- Cu3Cr4Ti2Se12 (space group C2/c, No. 15): r²SCAN volume 20.3 Å^3/atom
- HgIn2S4 (space group Fd-3m, No. 227): r2SCAN+rVV10 mass per unit volume 5.74 g/cm³, energy relative to competing phases -32 meV per atom, cohesive energy of the solid 3.27 eV/atom; vs lab value: density 5.815 g/cm³ (spinel, calculated from lattice parameter, X-ray density)
- non-crystalline SiO2, Ag_Si, mean of the individual site values: r²SCAN (remark: the same calculation in HSE06 failed its lab check; a learned potential made the glass) (1-/0) acceptor level above the valence band 1.62 eV, (2-/1-) double acceptor level above the valence band 4.06 eV
- C8H11Cl2N3O4 (space group P-1, No. 2): HSE06 calculated min. direct gap 4.83 eV, calculated band gap in the presence of spin-orbit coupling 4.79 eV
- Li3CeSc2Se6 (space group C2/m, No. 12): r²SCAN E(VB) − E(VB−1) in the spin channel of the valence-band maximum 1.35 eV, energy distance to the opposite-spin VBM 1.32 eV
- Na2LuMoO4(PO4) (space group Ibca), N on O's site, site 16f at 0.04 0.13 0.77, in the growth that favours it most: r2SCAN with HSE06 band edges (remark: further charges may be stable) formation energy (E_F = E_g/2) 2.67 eV
- Zr5Rh4Co (space group P4/mmm, No. 123): PET-OMat-S (machine-learned potential) incompressibility 155 GPa
- CdSnSb2 (space group I-42d, No. 122), (110) surface plane, 9.2-Å-thick slab: HSE06 surface ionisation energy 4.92 eV
- CuZn2GaTe4 (space group I-42m, No. 121), n-type carriers: HSE06+SOC S at carrier concentration 1e+18 cm⁻³ and T = 900 K -586 uV/K, S at carrier concentration 1e+19 cm⁻³ and T = 900 K -390 uV/K, S at carrier concentration 1e+20 cm⁻³ and T = 900 K -211 uV/K, S at carrier concentration 1e+21 cm⁻³ and T = 900 K -89 uV/K
- PdAg6Au5 (space group Immm, No. 71): r²SCAN lightness (L*) 86, a* (CIELAB colour) 1, color parameter b* 18, CIELAB chroma C* 18
- non-crystalline Sc2O3, H_i: HSE06 (remark: this method missed its lab check; a learned potential made the glass) standard deviation over sites of the vertical charge transition level above the VBM, charge 0 to +1 0.52 eV, standard deviation over sites of the vertical charge transition level above the VBM, charge -1 to 0 0.20 eV
- SrIr2B2 (space group Fddd, No. 70): r2SCAN+SOC (remark: The undoped crystal's own electrons and holes change the coefficient by 10 μV/K or more up to 10²¹ per cm³ at 300 K, up to 10²¹ at 600 K and up to 10²¹ at 900 K, and the second set's often at heavier doping and lower temperature too. Those values hang on the overlap, and on giving electrons and holes the same relaxation time. r2SCAN can close a real gap. HSE06 gives these bands no gap) thermoelectric power of the undoped crystal at room temperature with density-of-states scattering 5 uV/K, thermoelectric power of the undoped crystal at 600 K with density-of-states scattering 9 uV/K, thermoelectric power of the undoped crystal at 900 K with density-of-states scattering 11 uV/K
- DyMgIn (space group P-62m): r2SCAN+SOC (remark: The undoped crystal's own electrons and holes change the coefficient by 10 μV/K or more up to 10²⁰ per cm³ at 300 K, up to 10²¹ at 600 K and up to 10²¹ at 900 K, and the second set's often at heavier doping and lower temperature too. Those values, of which some even have their sign reversed, hang on the overlap, and on giving electrons and holes the same relaxation time. r2SCAN can close a real gap. In the DFT code and without spin-orbit coupling, HSE06 gives these bands no gap) intrinsic Seebeck coefficient at room temperature -15 uV/K, intrinsic Seebeck coefficient at 600 K -27 uV/K, intrinsic Seebeck coefficient at 900 K -28 uV/K
- non-crystalline Ta21.4Zr8.3O70.2: r2SCAN+rVV10 (remark: a learned potential made the glass) mass density ρ_m 7.142 g/cm³, Young's modulus 100.046 GPa, mean number of nearest neighbours around a cation 5.831, mean bond distance 2.011 Å, energy of formation -3.182 eV/atom
- Mg2Ga2Se3S2 (space group P-3m1, No. 164): HSE06 electronic contribution to the dielectric constant 5.72, refractive index 2.39, optical anisotropy Δn 0.094, below-bandgap Fresnel reflectance 0.168, clamped-ion polarisability 28.9 Å³ per formula unit
- Mg3PtIn3Ge2 (space group P-62m, No. 189): r²SCAN ε_2 at 3 eV excluding the intraband (Drude) term 22, ε_2 at 5 eV excluding the intraband (Drude) term 6.0